Simulation summary

MnNbO<sub>4</sub> (Pm)
functional: r2SCAN+U
field gradient Vzz (Mn): -2.41 ×10²¹ V/m²
field gradient's asymmetry (Mn): 0.17
quadrupole coupling size (Mn): 19.2 MHz
highest NQR line (Mn): 5.73 MHz

CaBiSc<sub>2</sub>O<sub>6</sub> (R3)
functional: r2SCAN meta-GGA
field gradient Vzz (Ca): 2.55 ×10²¹ V/m²
field gradient's asymmetry (Ca): 0.00
quadrupole coupling size (Ca): 2.52 MHz
highest NQR line (Ca): 0.540 MHz
field gradient Vzz (Bi): -5.00 ×10²¹ V/m²
field gradient's asymmetry (Bi): 0.00

Y<sub>2</sub>CuAu<sub>4</sub>Al<sub>3</sub> (P-4m2)
functional: r2SCAN meta-GGA
field gradient Vzz (Y): 2.85 ×10²¹ V/m²
field gradient's asymmetry (Y): 0.14
field gradient Vzz (Cu): 0.68 ×10²¹ V/m²
field gradient's asymmetry (Cu): 0.00
quadrupole coupling size (Cu): 3.60 MHz
highest NQR line (Cu): 1.80 MHz

AcSi<sub>3</sub>N<sub>5</sub> (P2<sub>1</sub>2<sub>1</sub>2<sub>1</sub>)
functional: r2SCAN meta-GGA
field gradient Vzz (Ac): 39.5 ×10²¹ V/m²
field gradient's asymmetry (Ac): 0.17

Na<sub>3</sub>Ba<sub>3</sub>SbAs<sub>2</sub> (P-62m)
functional: r2SCAN+rVV10
field gradient Vzz (Na): -0.37 ×10²¹ V/m²
field gradient's asymmetry (Na): 0.21
quadrupole coupling size (Na): 0.919 MHz
highest NQR line (Na): 0.463 MHz
field gradient Vzz (Ba): 11.4 ×10²¹ V/m²
field gradient's asymmetry (Ba): 0.10

Pd<sub>2</sub>CuGa (P4/mmm)
functional: r2SCAN meta-GGA
field gradient Vzz (Pd): -7.32 ×10²¹ V/m²
field gradient's asymmetry (Pd): 0.46
quadrupole coupling size (Pd): 117 MHz
highest NQR line (Pd): 33.8 MHz
field gradient Vzz (Cu): -3.26 ×10²¹ V/m²
field gradient's asymmetry (Cu): 0.00

KNaSnS<sub>2</sub> (C2/m)
functional: r2SCAN+rVV10
field gradient Vzz (K): -0.90 ×10²¹ V/m²
field gradient's asymmetry (K): 0.44
quadrupole coupling size (K): 1.31 MHz
highest NQR line (K): 0.677 MHz
field gradient Vzz (Na): 0.21 ×10²¹ V/m²
field gradient's asymmetry (Na): 0.42

Ag<sub>5</sub>Cu<sub>3</sub>HP<sub>4</sub>O<sub>16</sub> (C2/c)
functional: r2SCAN+U
field gradient Vzz (H): 0.51 ×10²¹ V/m²
field gradient's asymmetry (H): 0.03
quadrupole coupling size (H): 0.035 MHz
highest NQR line (H): 0.027 MHz

C<sub>3</sub>H<sub>5</sub>BrCuN<sub>3</sub>S (P2<sub>1</sub>/c)
functional: r2SCAN+rVV10
field gradient Vzz (Cu): -2.43 ×10²¹ V/m²
field gradient's asymmetry (Cu): 0.88
quadrupole coupling size (Cu): 12.9 MHz
highest NQR line (Cu): 7.24 MHz
field gradient Vzz (S): 21.5 ×10²¹ V/m²
field gradient's asymmetry (S): 0.38

Ag<sub>4</sub>AlF<sub>7</sub> (C2/m)
functional: r2SCAN meta-GGA
field gradient Vzz (Al): 2.63 ×10²¹ V/m²
field gradient's asymmetry (Al): 0.22
quadrupole coupling size (Al): 9.32 MHz
highest NQR line (Al): 2.77 MHz

ZrCu4Ga (F-43m)
functional: r2SCAN meta-GGA
field gradient Vzz (Zr): 0.00 ×10²¹ V/m²
field gradient Vzz (Cu): -5.80 ×10²¹ V/m²
field gradient's asymmetry (Cu): 0.00
quadrupole coupling size (Cu): 30.9 MHz
highest NQR line (Cu): 15.4 MHz
field gradient Vzz (Ga): 0.00 ×10²¹ V/m²

La<sub>3</sub>Y<sub>2</sub>Sb<sub>3</sub> (P6<sub>3</sub>/mcm)
functional: r2SCAN+rVV10
field gradient Vzz (La): -7.32 ×10²¹ V/m²
field gradient's asymmetry (La): 0.27
quadrupole coupling size (La): 36.5 MHz
highest NQR line (La): 7.76 MHz
field gradient Vzz (Y): 2.03 ×10²¹ V/m²
field gradient's asymmetry (Y): 0.08

C<sub>6</sub>H<sub>18</sub>MgN<sub>4</sub>O<sub>12</sub>S<sub>2</sub> (P-1)
functional: r2SCAN+rVV10
field gradient Vzz (Mg): -0.45 ×10²¹ V/m²
field gradient's asymmetry (Mg): 0.36
quadrupole coupling size (Mg): 2.16 MHz
highest NQR line (Mg): 0.631 MHz
field gradient Vzz (S): -1.05 ×10²¹ V/m²
field gradient's asymmetry (S): 0.26

Sr<sub>2</sub>Pd<sub>4</sub>Ga<sub>3</sub>Al (P-4m2)
functional: r2SCAN meta-GGA
field gradient Vzz (Sr): 0.81 ×10²¹ V/m²
field gradient's asymmetry (Sr): 0.62
quadrupole coupling size (Sr): 6.01 MHz
highest NQR line (Sr): 0.969 MHz
field gradient Vzz (Al): -0.24 ×10²¹ V/m²
field gradient's asymmetry (Al): 0.00

Sc<sub>2</sub>Cr<sub>4</sub>Fe<sub>3</sub>C<sub>3</sub> (C2/c)
functional: r2SCAN meta-GGA
field gradient Vzz (Sc): 1.54 ×10²¹ V/m²
field gradient's asymmetry (Sc): 0.66
quadrupole coupling size (Sc): 8.20 MHz
highest NQR line (Sc): 1.68 MHz

CaPd<sub>2</sub>P (Pnma)
functional: r2SCAN meta-GGA
field gradient Vzz (Ca): 1.50 ×10²¹ V/m²
field gradient's asymmetry (Ca): 0.73
quadrupole coupling size (Ca): 1.48 MHz
highest NQR line (Ca): 0.298 MHz
field gradient Vzz (P): -3.05 ×10²¹ V/m²
field gradient's asymmetry (P): 0.92

Cs2CeIn2As4 (C2/m)
functional: r2SCAN+rVV10
field gradient Vzz (Cs): -5.49 ×10²¹ V/m²
field gradient's asymmetry (Cs): 0.35
quadrupole coupling size (Cs): 0.455 MHz
highest NQR line (Cs): 0.096 MHz
field gradient Vzz (In): -5.06 ×10²¹ V/m²
field gradient's asymmetry (In): 0.77

K<sub>3</sub>Zr(SO<sub>4</sub>)F<sub>5</sub>·H<sub>2</sub>O (P2<sub>1</sub>/c)
functional: r2SCAN meta-GGA
field gradient Vzz (Zr): -7.00 ×10²¹ V/m²
field gradient's asymmetry (Zr): 0.96
quadrupole coupling size (Zr): 29.8 MHz
highest NQR line (Zr): 7.92 MHz
field gradient Vzz (S): 2.80 ×10²¹ V/m²
field gradient's asymmetry (S): 0.85

CrRh<sub>2</sub>Ir (P4/mmm)
functional: r2SCAN meta-GGA
field gradient Vzz (Cr): 0.63 ×10²¹ V/m²
field gradient's asymmetry (Cr): 0.00
quadrupole coupling size (Cr): 2.29 MHz
highest NQR line (Cr): 1.15 MHz
field gradient Vzz (Rh): -2.07 ×10²¹ V/m²
field gradient's asymmetry (Rh): 0.48

SiSe<sub>2</sub> (P2<sub>1</sub>/c)
functional: r2SCAN+rVV10
field gradient Vzz (Si): 0.59 ×10²¹ V/m²
field gradient's asymmetry (Si): 0.19

KCuPaS<sub>3</sub> (Cmcm)
functional: r2SCAN meta-GGA
field gradient Vzz (K): -0.52 ×10²¹ V/m²
field gradient's asymmetry (K): 0.20
quadrupole coupling size (K): 0.759 MHz
highest NQR line (K): 0.382 MHz
field gradient Vzz (Cu): -0.79 ×10²¹ V/m²
field gradient's asymmetry (Cu): 0.40

Ca<sub>3</sub>Mg<sub>2</sub>Fe(CO<sub>3</sub>)<sub>6</sub> (P-1)
functional: r2SCAN+U
field gradient Vzz (Mg): -0.166 ×10²¹ V/m²
field gradient's asymmetry (Mg): 0.43
quadrupole coupling size (Mg): 0.798 MHz
highest NQR line (Mg): 0.232 MHz
field gradient Vzz (Fe): 19.0 ×10²¹ V/m²
field gradient's asymmetry (Fe): 0.15

BaCdO<sub>2</sub> (Pnma)
functional: r2SCAN meta-GGA
field gradient Vzz (Ba): 6.45 ×10²¹ V/m²
field gradient's asymmetry (Ba): 0.09
quadrupole coupling size (Ba): 36.8 MHz
highest NQR line (Ba): 18.4 MHz
field gradient Vzz (Cd): -4.05 ×10²¹ V/m²
field gradient's asymmetry (Cd): 0.09

CoSiF<sub>6</sub> (R-3)
functional: r2SCAN+U
field gradient Vzz (F): 14.5 ×10²¹ V/m²
field gradient's asymmetry (F): 0.16

Sr<sub>3</sub>Al<sub>2</sub>ZrO<sub>8</sub> (P-3m1)
functional: r2SCAN meta-GGA
field gradient Vzz (Al): -3.63 ×10²¹ V/m²
field gradient's asymmetry (Al): 0.00
quadrupole coupling size (Al): 12.9 MHz
highest NQR line (Al): 3.86 MHz
field gradient Vzz (Zr): -3.97 ×10²¹ V/m²
field gradient's asymmetry (Zr): 0.00

InZrS<sub>2</sub> (R3m)
functional: r2SCAN meta-GGA
field gradient Vzz (In): 11.7 ×10²¹ V/m²
field gradient's asymmetry (In): 0.00
quadrupole coupling size (In): 218 MHz
highest NQR line (In): 36.4 MHz
field gradient Vzz (Zr): -2.25 ×10²¹ V/m²
field gradient's asymmetry (Zr): 0.00

RbCr2Cl6 (P-31m)
functional: r2SCAN+U+rVV10
field gradient Vzz (Rb): -3.94 ×10²¹ V/m²
field gradient's asymmetry (Rb): 0.28
quadrupole coupling size (Rb): 12.7 MHz
highest NQR line (Rb): 6.45 MHz
field gradient Vzz (Cr): 5.37 ×10²¹ V/m²
field gradient's asymmetry (Cr): 0.04

stannite-type Ag<sub>2</sub>ZnSnS<sub>4</sub>
functional: r2SCAN meta-GGA
field gradient Vzz (Sn): 2.44 ×10²¹ V/m²
field gradient's asymmetry (Sn): 0.00
field gradient Vzz (S): 12.0 ×10²¹ V/m²
field gradient's asymmetry (S): 0.66
quadrupole coupling size (S): 20.1 MHz
highest NQR line (S): 10.7 MHz

Cs<sub>3</sub>Ca<sub>2</sub>HgF<sub>9</sub> (P-3m1)
functional: r2SCAN meta-GGA
field gradient Vzz (Ca): 0.073 ×10²¹ V/m²
field gradient's asymmetry (Ca): 0.00
quadrupole coupling size (Ca): 0.072 MHz
highest NQR line (Ca): 0.015 MHz

KLiRu<sub>2</sub>O<sub>8</sub> (C2/m)
functional: r2SCAN meta-GGA
field gradient Vzz (K): -2.68 ×10²¹ V/m²
field gradient's asymmetry (K): 0.07
quadrupole coupling size (K): 3.90 MHz
highest NQR line (K): 1.95 MHz
field gradient Vzz (Li): -0.05 ×10²¹ V/m²
field gradient's asymmetry (Li): 0.85

CaMnPd<sub>6</sub> (P4/mmm)
functional: r2SCAN meta-GGA
field gradient Vzz (Ca): 0.02 ×10²¹ V/m²
field gradient Vzz (Mn): -0.43 ×10²¹ V/m²
field gradient's asymmetry (Mn): 0.00
quadrupole coupling size (Mn): 3.44 MHz
highest NQR line (Mn): 1.03 MHz

Hf<sub>2</sub>ZrNiPd<sub>3</sub>As<sub>4</sub> (Pm)
functional: r2SCAN meta-GGA
field gradient Vzz (Zr): 5.02 ×10²¹ V/m²
field gradient's asymmetry (Zr): 0.97
quadrupole coupling size (Zr): 21.4 MHz
highest NQR line (Zr): 5.68 MHz
field gradient Vzz (Ni): 0.83 ×10²¹ V/m²
field gradient's asymmetry (Ni): 0.62